## Ba2Sb2O7 [Imma], at 600 K
r2SCAN meta-GGA results
phonon thermal conductivity along the a axis: 1.7 W/m·K
κ_lat (b axis): 1.9 W/m·K
lattice thermal conductivity along [001]: 1.6 W/m·K